[r2SCAN and r2SCAN+rVV10] HgRb6Se4 (No. 186) (remark: signs depend on the cell's orientation): Pockels coefficient (r33) = -2.36 pm/V, Pockels coefficient (r13) = -0.34 pm/V, Pockels coefficient (r51) = 0.22 pm/V